First-principles data

At the DFT (r2SCAN) level, Sr5Pb3 [I4/mcm] shows a unit-cell volume (Z = 4) of 1252 Å³ and a volume per atom of 39.13 Å³. At the GFN1-xTB (tight binding) level, ordered CGe₀.₅Si₄.₅ [P3m1] shows a volume of the unit cell (12 atoms) of 224.6 Å³ and a volume per atom of 18.72 Å³. According to MACE-MPA-0 (machine-learned potential), Al6 Co1 Ni1 Ru1 [P3m1] has a unit cell volume (Z = 1) of 141.4 Å³. At the hybrid DFT (HSE06) level, ordered Mg₀.₂₅Cd₀.₂₅Hg₀.₅S [Pm] shows a unit cell volume (8 atoms) of 200.0 Å³ and a volume per atom of 24.99 Å³. At the DFT (r2SCAN) level, Fe3 Mo1 [I4/mmm] (remark: doubtful: it relaxed to a cell whose proportions differ from the given one's by over 8%) shows a cell volume V (Z = 2) of 100.8 Å³ and a volume per atom of 12.60 Å³. According to r2SCAN+rVV10, Al4 Co1 Ir2 [R3̄m] has a unit-cell volume (hexagonal axes, 21 atoms) of 297.7 Å³ and a volume per atom of 14.18 Å³. At the hybrid DFT (HSE06) level, In3 Pd2 Pt1 Ti3 [P6̄2m] shows a cell volume (Z = 1) of 157.9 Å³. According to DFT (r2SCAN), Ga1 N1 Ti6 [R3̄] has a cell volume V (hexagonal axes, 24 atoms) of 364.3 Å³. According to r2SCAN+U, O2 Ti1 [C2/m] has a conventional cell volume of 987.0 Å³, a number of formula units Z of 28 and a volume per atom of 11.75 Å³. At the PET-OMat-S (machine-learned potential) level, Al2 As2 Ga1 Sb1 [P3m1] shows a unit cell volume (6 atoms) of 155.0 Å³ and a volume per atom of 25.83 Å³. At the DFT (PBE) level, ErS [F-43m] shows a volume of the unit cell of 241.1 Å³ and a number of formula units Z of 4. According to DFT (PBE), Ga2 Ta3 [P4/mbm] has a unit cell volume (Z = 2) of 167.5 Å³. At the MACE-MPA-0 (machine-learned potential) level, YTiNO2 [I212121] shows a volume of the conventional unit cell (20 atoms) of 237.5 Å³. At the HSEsol level, In1 Na1 O2 [R3m] shows a volume of the conventional unit cell (hexagonal axes) of 149.2 Å³, a number of atoms in the cell of 12 and a volume per atom of 12.43 Å³. At the DFT (PBEsol) level, ordered Sn₀.₂₅Si₀.₇₅O₂ [R3m] shows a volume of the unit cell (hexagonal axes, 36 atoms) of 703.6 Å³. At the DFT (r2SCAN) level, Ba3 O9 Pu1 Sc2 [P3̄m1] shows a volume of the conventional unit cell of 221.8 Å³ and a number of formula units Z of 1. At the DFT (r2SCAN) level, Ag1 Au4 Ba2 Sn3 [P4̄m2] shows a unit-cell volume (Z = 1) of 258.2 Å³. According to DFT (r2SCAN), RbNa2ScF6 [R3] has a cell volume V (hexagonal axes) of 447.6 Å³ and a number of formula units Z of 3. At the DFT (r2SCAN) level, ordered Hf₂.₅Zr₀.₅GaO [Amm2] shows a cell volume V (20 atoms) of 326.8 Å³. According to PET-OMAD-S (machine-learned potential), CsCl-type NiAl has a volume of the conventional unit cell of 23.47 Å³ and a number of formula units Z of 1. At the hybrid DFT (HSE06) level, CmPd₃ [Pm3̄m] shows a unit cell volume of 71.19 Å³ and a number of atoms in the cell of 4. According to DFT (r2SCAN), Br2 Sr1 [P6₃/mmc] has a unit-cell volume (Z = 2) of 181.1 Å³. According to mBEEF, GeNi3Si2 [P4mm] has a cell volume of 74.64 Å³ and a number of formula units Z of 1. At the r2SCAN+rVV10 level, Hf2 S4 Se4 Sn1 Zr1 [C2/m] shows a unit cell volume (24 atoms) of 583.1 Å³. According to r2SCAN+rVV10, LaAuO3 [Pm-3m] has a conventional cell volume of 69.85 Å³ and a number of formula units Z of 1. According to DFT-LDA, Al2 Mo1 Pt1 [P4/mmm] has a unit cell volume (4 atoms) of 56.83 Å³. According to DFT (r2SCAN), Ag12NiIn3 [P4/mmm] has a unit cell volume of 282.5 Å³, a number of atoms in the cell of 16 and a volume per atom of 17.66 Å³. According to MACE-MPA-0 (machine-learned potential), La2 Ni1 S6 Ti1 [Fm3̄m] has a unit-cell volume (40 atoms) of 811.1 Å³. At the DFT (r2SCAN) level, Al3 Nb12 Pd1 [Pmmm] shows a cell volume V (Z = 1) of 278.1 Å³. At the DFT (r2SCAN) level, Ir1 Mg1 Zn2 [Fm3̄m] shows a unit cell volume of 230.6 Å³, a number of atoms in the cell of 16 and a volume per atom of 14.41 Å³. According to DFT (r2SCAN), Ba1 Mn1 Sn1 [P4/nmm] has a volume of the unit cell (Z = 2) of 187.3 Å³ and a volume per atom of 31.22 Å³. According to DFT-LDA, Ag1 Mg1 Sr2 [Amm2] has a unit cell volume (Z = 2) of 257.4 Å³ and a volume per atom of 32.17 Å³.